LaSnSi (Cmcm); r²SCAN; ρλ figure of merit along the worst transport axis 86.9 ×10⁻¹⁶ Ω m²
Rb₃CuSi₄ (Pmmn); r²SCAN; formation energy -0.13 eV atom⁻¹
C₁₀H₉BrN₄OS (P1̄); r2SCAN+rVV10; electron effective mass at 26° from the normal to the bc plane 4.3 m0; electron effective mass along an axis tilted 7 degrees from [111̄] 14 m0
Bi₂GeO₅ (Cmc2₁), biaxially strained by +1.5% in the (100) plane; PET-OMAD-S (machine-learned potential); elastic strain energy 2.020 meV per atom; direction-averaged in-plane stress σip (positive for tension) 1.456 GPa
MgSiAsP (Cc); HSE06; theoretical min. direct gap 1.86 eV
C₅H₆N₂O₅ (P1̄), pressure: 2 GPa; r2SCAN0; theoretical lowest direct band-gap energy E_dir 4.647 eV
TiTa₃Mn₄ (P4/mmm); r²SCAN; bulk modulus K 226 GPa
Mg₃BeS₄ (R3̄m); PET-MAD-S 1.6 (machine-learned potential); single-crystal elastic constant C11 104.8 GPa; single-crystal elastic constant C12 112.4 GPa; single-crystal elastic constant C13 45.97 GPa; single-crystal elastic constant C33 180.7 GPa; single-crystal elastic constant C44 41.72 GPa
C₁₆H₁₉OP (Pc); r2SCAN+rVV10; second-order elastic constant C46 0.6 GPa
TaNbMn2 (P4/mmm); r²SCAN (remark: metallic, and in good metals electrons carry most of the heat); electronic contribution to the thermal conductivity at 300 K (Wiedemann–Franz law) 150 W/m-K; Pugh ratio (K/G) 2.06; vl 5.96 km/s; shear-wave speed cs 3.23 km/s; average elastic wave velocity vm 3.61 km/s; Debye characteristic temperature 444 K; minimum lattice thermal conductivity 1.2 W/m-K
PdNi4 (I4/m); EAM (force field); mean atomic volume 11.8 Å³/atom
Pd2O(SO4) (P222); r2SCAN+rVV10; formation energy -0.94 eV atom⁻¹